According to r²SCAN+rVV10, trigonal In₂NaS₃ (#164) has a least plasma energy over polarisations of 1.45 eV, a share of sunlight that a flat surface absorbs of 62 %, a plasmonic quality −ε1/ε2 at 633 nm of 0.00, a reflectance at 633 nm of 14 %, a transmittance of daylight through a film 10 nm thick of 72 % and a contrast of the reflectance between polarisations at 633 nm of 32 points.
At the r²SCAN level, PtGaAl (F-43m) (wavelength: 633, thickness: 10) shows a least plasma energy over polarisations of 8.34 eV, a ratio of the second-greatest to the greatest of the three principal plasma energies of 1, a reflectance at 633 nm of 88 %, a plasmonic quality −ε1/ε2 at 633 nm of 3.46, a lightness L* of 93 and a redness a* of -8.
At the r²SCAN level, hexagonal Al₂Sc (#194) (wavelength: 231, thickness: 10) shows a least plasma energy over polarisations of 3.96 eV, a reflectance at 231 nm of 61 %, a plasmonic quality −ε1/ε2 at 231 nm of 0.75, a lightness L* of 81, a redness a* of 0.00 and a yellowness b* of 3.
According to GGA-PBEsol, tetragonal BaGe₃Zn (#119) (wavelength: 800, thickness: 10) has a least plasma energy over polarisations of 3.63 eV, a reflectance at 800 nm of 62 %, a plasmonic quality −ε1/ε2 at 800 nm of 0.04, a lightness L* of 82, a redness a* of 1 and a yellowness b* of -1.
At the r²SCAN level, half-Heusler AuLiSb shows a least plasma energy over polarisations of 6.34 eV, a share of sunlight that a flat surface absorbs of 35 % and a transmittance of daylight through a film 10 nm thick of 74 %.
According to r²SCAN, tetragonal BiK (#123) has a least plasma energy over polarisations of 2.17 eV, a share of sunlight that a flat surface absorbs of 48 %, a plasmonic quality −ε1/ε2 at 1550 nm of 0.87, a reflectance at 1550 nm of 56 %, a contrast of the reflectance between polarisations at 1550 nm of 25 points and a ratio of the second-greatest to the greatest of the three principal plasma energies of 1.
At the r²SCAN+rVV10 level, rhombohedral Li₂S₃Y₂ (#166) shows a least plasma energy over polarisations of 0.50 eV, a share of sunlight that a flat surface absorbs of 47 %, a plasmonic quality −ε1/ε2 at 633 nm of 0.00 and a reflectance at 633 nm of 39 %.
According to r²SCAN, Y2TeSe3 (Imm2) (wavelength: 633, thickness: 10) has a least plasma energy over polarisations of 0.39 eV, a width of the clear window above the lowest plasmon of 0.00 eV, a reflectance at 633 nm of 38 %, a plasmonic quality −ε1/ε2 at 633 nm of 0.00, a lightness L* of 64 and a redness a* of 3.
At the r²SCAN level, orthorhombic In₂MoNbS₄ (#25) (wavelength: 633, thickness: 10) shows a least plasma energy over polarisations of 0.31 eV, a ratio of the second-greatest to the greatest of the three principal plasma energies of 1, a reflectance at 633 nm of 39 %, a plasmonic quality −ε1/ε2 at 633 nm of 0.00, a lightness L* of 71 and a redness a* of -3.
At the GGA-PBEsol level, tetragonal AgAl₂ (#139) (wavelength: 4000, thickness: 10) shows a least plasma energy over polarisations of 9.24 eV, a ratio of the second-greatest to the greatest of the three principal plasma energies of 1, a reflectance at 4000 nm of 97 %, a plasmonic quality −ε1/ε2 at 4000 nm of 1.96, a lightness L* of 92 and a redness a* of -2.
At the r²SCAN+rVV10 level, tetragonal Nb₅TaTe₄ (#123) (wavelength: 633, thickness: 10) shows a least plasma energy over polarisations of 1.36 eV, a ratio of the second-greatest to the greatest of the three principal plasma energies of 1, a reflectance at 633 nm of 49 %, a plasmonic quality −ε1/ε2 at 633 nm of 0.00, a lightness L* of 74 and a redness a* of 1.
According to r²SCAN, tetragonal LiSb (#123) has a least plasma energy over polarisations of 4.57 eV, a share of sunlight that a flat surface absorbs of 23 %, a plasmonic quality −ε1/ε2 at 555 nm of 7.53, a reflectance at 555 nm of 68 % and a contrast of the reflectance between polarisations at 555 nm of 83 points.
At the GGA-PBEsol level, tetragonal Ir₈Mg (#139) (wavelength: 633, thickness: 10) shows a least plasma energy over polarisations of 3.45 eV, a ratio of the second-greatest to the greatest of the three principal plasma energies of 0.69, a reflectance at 633 nm of 73 %, a plasmonic quality −ε1/ε2 at 633 nm of 0.55, a lightness L* of 87 and a redness a* of 1.
According to r²SCAN, trigonal Ca₆Ni₂Si (#164) has a least plasma energy over polarisations of 3.62 eV, a share of sunlight that a flat surface absorbs of 29 %, a plasmonic quality −ε1/ε2 at 633 nm of 1.70, a reflectance at 633 nm of 72 %, a transmittance of daylight through a film 10 nm thick of 63 % and a contrast of the reflectance between polarisations at 633 nm of 12 points.
According to r²SCAN, rock-salt YSe (Fm-3m) has a least plasma energy over polarisations of 6.46 eV, a share of sunlight that a flat surface absorbs of 28 %, a plasmonic quality −ε1/ε2 at 633 nm of 2.80, a reflectance at 633 nm of 78 %, a transmittance of daylight through a film 10 nm thick of 79 % and a contrast of the reflectance between polarisations at 633 nm of 0 points.
At the r²SCAN+rVV10 level, tetragonal BiISr (#129) shows a least plasma energy over polarisations of 0.36 eV, a share of sunlight that a flat surface absorbs of 42 %, a plasmonic quality −ε1/ε2 at 633 nm of 0.49 and a reflectance at 633 nm of 68 %.